{"formula": "R-3m KLaS2(10-14) on P42/mnm TiO2(100)", "xc": "r²SCAN+rVV10", "ideal work of separation [J m-2]": 0.712, "shortest distance across the interface [angstrom]": 2.34, "interfacial dipole energy [eV]": -1.34}
{"formula": "Au2Pt3", "sg": "R-3m", "xc": "r2SCAN", "rms group velocity of electrons at the Fermi energy [10⁵ m/s]": 5.10, "Drude plasma frequency for E ∥ a [eV]": 7.19, "b-axis plasma frequency [eV]": 7.19, "intraband plasma frequency for c-axis polarisation [eV]": 5.84}
{"formula": "radium carbonate (RaCO3)", "sg": "Pmmn", "xc": "r²SCAN+rVV10", "formation energy [eV/atom]": -2.4}
{"formula": "Ni2Ca2O5", "sg": "P4/mmm", "xc": "OFR2", "DOS within ~0.2 eV of EF [states/eV per atom]": 0.728}
{"formula": "PbSr2F6", "sg": "Immm", "xc": "HSE06+BSE", "Eb^exc of the direct-exciton ground state [eV]": 1.551, "lowest bright exciton energy [eV]": 5.119, "refractive index at 589 nm including excitonic effects": 1.714}
{"formula": "NiTeO4", "sg": "P2/c", "case": "temperature: 300", "xc": "r2SCAN", "remark": "without scattering by spins", "lattice thermal conductivity along the most conductive direction at 300 K (BTE, r2SCAN) [W m⁻¹ K⁻¹]": 17.92, "directionally averaged lattice thermal conductivity κl at 300 K for a monoisotopic composition (Peierls–Boltzmann equation, r2SCAN) [W m⁻¹ K⁻¹]": 14.58, "lattice thermal conductivity along the a axis at 300 K from the Boltzmann transport equation with r2SCAN [W m⁻¹ K⁻¹]": 12.94, "κ_lat,b (300 K, BTE, r2SCAN) [W m⁻¹ K⁻¹]": 12.80, "lattice thermal conductivity along [001] at 300 K obtained by solving the BTE with r2SCAN force constants [W m⁻¹ K⁻¹]": 16.88}
{"formula": "MnTl2F4", "sg": "I4/mmm", "xc": "r²SCAN+U", "energy above hull (E_hull) [meV per atom]": 18, "density ρ [g/cc]": 7.29, "formation enthalpy with spin-orbit coupling [eV/atom]": -2.311}
{"formula": "Ga2Te3", "sg": "P21/c", "xc": "r²SCAN+rVV10 shifted to the HSE06 gap", "static index of refraction (electronic only)": 2.93, "high-frequency dielectric constant": 8.56, "RI at 589 nm": 3.50, "long-wavelength Δn": 0.205, "589 nm birefringence": 0.507, "lowest photon energy with direct absorption coefficient α_dir ≥ 1 μm⁻¹ [eV]": 1.85}
{"formula": "Sn2S3Se", "sg": "P-1", "case": "-3.6% (001) biaxial strain, out-of-plane dimension fixed", "xc": "r²SCAN+D3(BJ)", "direction-averaged hole mass mh (harmonic mean) [m_e]": 0.592, "strain energy per atom [meV per atom]": 20.15, "⟨σ∥⟩ (tension positive) [GPa]": -4.014}
{"formula": "Au2InGa", "sg": "P21/m", "case": "(100) surface, ending in Ga over In", "xc": "r2SCAN", "directionally averaged tensile surface stress [N/m]": 1.3}
{"formula": "4H-silicon carbide", "case": "Ga_Si-Ge_Si associate", "xc": "HSE06", "remark": "shallow levels aren't counted", "highest stable charge state q_max [e]": 0, "lower limit of the stable charge-state range [e]": -1}
{"formula": "zinc tungstate (ZnWO4)", "sg": "C2/c", "case": "hole carriers", "xc": "r²SCAN + SOC", "absolute Seebeck coefficient S(T = 900 K) at doping level N = 1e+18 cm⁻³ [μV/K]": 772, "absolute Seebeck coefficient S(T = 900 K) at doping level N = 1e+19 cm⁻³ [μV/K]": 574, "absolute Seebeck coefficient S(T = 900 K) at doping level N = 1e+20 cm⁻³ [μV/K]": 377, "absolute Seebeck coefficient S(T = 900 K) at doping level N = 1e+21 cm⁻³ [μV/K]": 189}
{"formula": "Sc5Fe2Ag", "sg": "I4/mcm", "xc": "r2SCAN", "shortest Fe–Fe bond length [angstrom]": 2.44, "Sc–Fe nearest-neighbor distance [angstrom]": 2.69, "Sc–Ag nearest-neighbor distance [angstrom]": 3.03}
{"formula": "Cd3Zn3S4Se2", "sg": "C2/m", "case": "on the lattice of Cd3Sn3S4Se2", "xc": "HSE06", "theoretical Eg^dir [eV]": 1.259}
{"formula": "trigonal SnSe2(0001) covered by trigonal Ti3O(0001)", "xc": "r²SCAN+rVV10", "shortest distance across the interface [angstrom]": 2.37, "interfacial dipole energy [eV]": -0.79}
{"formula": "cubic GaN(110) covered by cubic CoGa(110)", "xc": "r²SCAN+rVV10", "shortest distance across the interface [angstrom]": 1.97, "interfacial dipole energy [eV]": 0.139}
{"formula": "Ir2EuP2", "sg": "P3_221", "xc": "r2SCAN", "net magnetic moment μ [Bohr magnetons per atom]": 0.0}
{"formula": "NiCo3Ti8", "sg": "C2/m", "xc": "EAM (force field)", "bulk modulus B0 [GPa]": 121}
{"formula": "Rb3ScCl6", "sg": "Fm-3m", "case": "electrons", "xc": "HSE06 + SOC", "absolute Seebeck coefficient S(T = 300 K) at doping level N = 1e+18 cm⁻³ [μV/K]": -737, "absolute Seebeck coefficient S(T = 300 K) at doping level N = 1e+19 cm⁻³ [μV/K]": -538, "absolute Seebeck coefficient S(T = 300 K) at doping level N = 1e+20 cm⁻³ [μV/K]": -340, "absolute Seebeck coefficient S(T = 300 K) at doping level N = 1e+21 cm⁻³ [μV/K]": -142}
{"formula": "Gd(SeO4)F", "sg": "Pnma", "xc": "r2SCAN", "largest local spin moment inside an integration sphere [Bohr magnetons]": 6.85, "mean spin-splitting energy over the uppermost 1 eV of the occupied bands [eV]": 0.010, "splitting between spin-up and spin-down bands averaged over the bottom 1 eV of empty states [eV]": 0.004, "energy difference E_non-AM − EAM between the most stable non-altermagnetic and altermagnetic orders [meV per magnetic atom]": 0.0}
{"formula": "AlIrRhHf", "sg": "F-43m", "xc": "r2SCAN", "N(EF) with SOC [per eV per atom]": 0.64, "binding energy per atom relative to free atoms (SOC included) [eV/atom]": 6.37}
{"formula": "Ga2Ni3S2", "sg": "R-3m", "xc": "r2SCAN", "elastic constant C11 [GPa]": 148, "elastic constant C12 [GPa]": 68.5, "elastic constant C13 [GPa]": 64.2, "elastic constant C33 [GPa]": 162, "elastic constant C44 [GPa]": 52.1, "elastic constant C14 [GPa]": -21.4}
{"formula": "(001) chalcopyrite zinc tin phosphide surface", "sg": "I-42d", "xc": "r2SCAN", "remark": "may be polar", "E_surf [J m-2]": 1.1}
{"formula": "TaZrP", "sg": "Pnma", "xc": "r2SCAN", "bulk modulus B0 [GPa]": 190}
{"formula": "AlLiSi2O6", "sg": "C2/c", "case": "point defect Al_Li", "xc": "r²SCAN with HSE06 band edges", "number of unpaired electrons (q = +2)": 0.00, "number of unpaired electrons (q = +1)": 1, "number of unpaired electrons (q = 0)": 0.00, "number of unpaired electrons (q = -2)": 0.00, "number of unpaired electrons (q = -4)": 0.00}
{"formula": "CeLi3Sb2", "sg": "P-3m1", "case": "strained +2.4% in shear between [11-20] and [1-100]", "xc": "HSE06", "maximum local spin moment [Bohr magnetons]": 0.988}
{"formula": "Bi2CaO4", "sg": "Cm", "xc": "r2SCAN", "V/N [Å³/atom]": 17}
{"formula": "(111) double perovskite barium zinc tungstate surface", "case": "slab: large", "xc": "the study of adsorption in BEEF-vdW (on RPBE's structures)", "BEEF-vdW uncertainty in the adsorption energy of OH [eV]": 0.30}
{"formula": "(103) Ir3Ni4 surface", "sg": "I4/mmm", "case": "terminated by Ni over Ni and Ir", "xc": "r2SCAN", "μ_loc (topmost Ni atoms) [Bohr magnetons]": 0.94, "μ_loc (topmost Ir atoms) [Bohr magnetons]": 0.50}
{"formula": "Y4NiCr3O12", "sg": "P-1", "xc": "r²SCAN+U", "on-site magnetic moment m_Ni [Bohr magnetons]": 1.65}
{"formula": "TiNa8As4", "sg": "Fd-3m", "xc": "r²SCAN shifted to the HSE06 gap", "static index of refraction (electronic only)": 2.61, "high-frequency dielectric constant": 6.82, "RI at 589 nm": 3.44, "lowest photon energy with direct absorption coefficient α_dir ≥ 1 μm⁻¹ [eV]": 1.89, "theoretical absorption onset energy minus bandgap [eV]": 0.12, "lowest photon energy with direct absorption coefficient α_dir ≥ 10 μm⁻¹ [eV]": 2.02}
{"formula": "PtNi3Y2Si4", "sg": "P-4m2", "xc": "r2SCAN", "logarithmic derivative of the magnetic moment with respect to volume": 1.72, "inverse volume compressibility [GPa]": 154}